DFT results

MgCdZn2O4 (I-42m)
functional: WC
unit cell volume: 206.7 Å³
number of atoms in the cell: 16

cubic double perovskite TaScBa2O6
functional: HSE
unit-cell volume: 555.6 Å³
number of atoms in the cell: 40

InPd4Au (#156)
functional: HSE
unit cell volume (Z = 1): 98.94 Å³

CsH (#160)
functional: GGA-PBEsol
conventional cell volume (hexagonal axes): 361.4 Å³
number of formula units Z: 6

Be7Mg4SiTe12 (#1)
functional: HSEsol
unit cell volume (Z = 1): 612.0 Å³

Sn4S7Se (#160)
functional: GGA-PBE
volume of the unit cell (hexagonal axes): 895.7 Å³
number of formula units Z: 3

Al4GaP4As (#160)
functional: GFN1-xTB (tight binding)
volume of the conventional unit cell (hexagonal axes): 648.7 Å³
number of atoms in the cell: 30

BiAsO3 (#62)
functional: r²SCAN+rVV10
unit cell volume: 308.6 Å³
number of formula units Z: 4
volume per atom: 15.43 Å³